First-principles data

NaSr<sub>3</sub>FeO<sub>6</sub> (R-3c, No. 167)
functional: hybrid DFT (HSE06)
calculated bandgap: 2.7 eV

BaNpO<sub>4</sub> (Pbcm, No. 57)
functional: hybrid DFT (HSE06)
calculated bandgap: 3.8 eV

barium aluminum silicate (P-3, No. 147)
functional: hybrid DFT (HSE06)
calculated bandgap: 6.7 eV

Ca<sub>4</sub>Zn<sub>2</sub>NiO<sub>2</sub>S<sub>5</sub> (C2/m, No. 12)
functional: hybrid DFT (HSE06)
calculated bandgap: 0.0 eV

SrZn<sub>4</sub>O<sub>5</sub> (P3m1, No. 156)
functional: DD-r2SCANH with spin-orbit coupling
calculated bandgap: 2.3 eV

ordered Mg<sub>0.5</sub>Cd<sub>0.5</sub>Cl<sub>2</sub> (R-3m, No. 166)
functional: HSE06+D3
calculated bandgap: 5.5 eV

Sc<sub>3</sub>TaO<sub>7</sub> (Amm2, No. 38)
functional: hybrid DFT (HSE06)
calculated bandgap: 5.2 eV

CuZn<sub>2</sub>AlSe<sub>4</sub> (I-42m, No. 121)
functional: DD-r2SCANH with spin-orbit coupling
calculated bandgap: 2.5 eV